Simulation summary

HfZr2N3 (R-3m) was studied in r²SCAN, where its energy above competing phases equals 32 meV/atom. LiBe2AlS4 (I-4) was studied in r²SCAN, where its electronic permittivity by r2SCAN equals 4.55. Within HSE06, Sn3GeTeS3 (Pmn21) is found to have a calculated band gap of 1.06 eV. Within PBEsol, Zr4CN3 (Pm-3m) is found to have a density of 7.234 g/cm³, a mean distance to the nearest neighbour of 2.291 Å, a lattice constant a of 4.581 Å and a mean distance from the Zr site to its 6 nearest neighbours of 2.291 Å. Within r2SCAN+U, NiCoF6 (C2/c) is found to have a largest atomic moment of 1.69 μB, a magnetisation of 0.37 T and a lead of parallel spins over the best other order of 15 meV per magnetic atom. CaCoTc2O6 (R3) was studied in r2SCAN+U, where its largest atomic moment equals 2.55 μB, its magnetisation equals 0.00 T and its lead of parallel spins over the best other order equals -96 meV per magnetic atom. Within r²SCAN, TaO2F (P3121) is found to have a net moment of 0.00 μB/atom. Within r²SCAN, LaRe2Ni9 (R-3m) is found to have a shear modulus of 96 GPa and a Young's modulus of 248 GPa. Experiment gives SnBr2 (Pnma) a formation enthalpy of -61.4 kcal/mol (298 K). Within r2SCAN+rVV10, SnBr2 (Pbcn) is found to have an energy of formation of -0.79 eV/atom. Within PBEsol, SiGe (Imm2) is found to have a shear modulus (Hill average) of 40.53 GPa, a Young's modulus (Hill average) of 102.8 GPa, a Poisson's ratio (Hill average) of 0.268, a Vickers hardness (empirical estimate) of 6.120 GPa, a longitudinal speed of sound in a polycrystal of 5.868 km/s and a transverse speed of sound in a polycrystal of 3.302 km/s. Within LAK, KZnAs (P6_3/mmc) (+0.5% strain applied along the [0001] axis) is found to have a calculated band gap of 1.14 eV. Within PBEsol, Al2PAs (P-4m2) is found to have a hole mass (harmonic mean over directions) of 0.281 m_e, a shear modulus (Hill average) of 42.74 GPa, a Young's modulus (Hill average) of 108.7 GPa, an elastic constant C11 of 145.1 GPa and an elastic constant C12 of 33.49 GPa. Within r2SCAN+rVV10, Ga4SnTe4Se (R3m) is found to have a density of 5.38 g/cm³, an energy above competing phases of 46 meV/atom and a cohesive energy of 3.23 eV/atom. A sheet of In3AlGa2S3Se3 was studied in PBEsol, where its lattice constant a equals 6.530 Å and its height between the outermost atoms equals 5.017 Å. LaCuGa (Pnma) was studied in r2SCAN+rVV10, where its density equals 7.37 g/cm³, its energy above competing phases equals -2 meV/atom, its cohesive energy equals 4.30 eV/atom and its states at Fermi level equals 0.57 per eV per atom. GeSiO4 (I-4) was studied in PBEsol, where its volume equals 15.4 Å³/atom. OsBi2 (Pnnm) was studied in r²SCAN, where its volume equals 24.2 Å³/atom. Within r²SCAN, RhVO4 (I4_1md) is found to have a density of 5.96 g/cm³, an energy above competing phases of 18 meV/atom and a cohesive energy of 5.41 eV/atom. Within r²SCAN, Li2MgBr4 (Pmn2_1) is found to have a share of the positive part of the expansion at 300 K that modes with a negative Grüneisen parameter cancel, by r2SCAN of 2 %. V2Os (I4/mmm) was studied in PBEsol, where its phonon-limited resistivity at 300 K along the best direction equals 8.23 μΩ cm, its ratio of the highest to the lowest resistivity by direction equals 1.25 and its resistivity at 300 K of a square wire 8 nm wide equals 18.9 μΩ cm. Within r²SCAN, Cu2FeHfS4 (Pc) is found to have an energy of formation of -0.83 eV/atom. Be3ScO3F3 (R3) was studied in HSE06, where its calculated band gap equals 7.05 eV. Ba2AuN (R-3m) was studied in r2SCAN+rVV10, where its shear modulus equals 19 GPa and its Young's modulus equals 49 GPa. NpTcB4 (Cmmm) was studied in r²SCAN, where its volume equals 10.3 Å³/atom. SrHfBi2Sb4 (P4/mmm) (ε_biax = +3% in the (001) plane, all other strains zero) was studied in r²SCAN (remark: doubtful: it includes the strain energy of another functional's geometry), where its energy relative to the unstrained cell equals -7.690 meV/atom. LaYS2 (P4/mmm) was studied in PBEsol, where its longitudinal speed of sound in a polycrystal equals 5.356 km/s, its transverse speed of sound in a polycrystal equals 2.867 km/s and its elastic Debye temperature equals 337.7 K. CsAcO2 (P6_3/mmc) was studied in r²SCAN, where its energy of formation equals -2.73 eV/atom. Within r2SCAN+D4, HgC4F6 (P-1) is found to have a density of 3.92 g/cm³ and an energy above competing phases of 524 meV/atom. Measurements on Ag2O (Pn-3m) at ambient pressure find a band gap of 1.2 eV. Within r2SCAN+D3(BJ), cubic Ag2O (Pn-3m) (at 3 GPa) is found to have a calculated band gap of 0.29 eV. Within r2SCAN+D4, H2SeCl2O4 (Cm) is found to have a net moment of 0.00 μB/atom. A nanosheet of MoSTe (R3m) (1 monolayer) was studied in r2SCAN+D3(BJ), where its cleavage energy equals 0.55 J/m2. Within r2SCAN+U, MnSe2O5 (Fdd2) is found to have a largest atomic moment of 4.18 μB, a magnetisation of 0.00 T and a lead of parallel spins over the best other order of -5 meV per magnetic atom.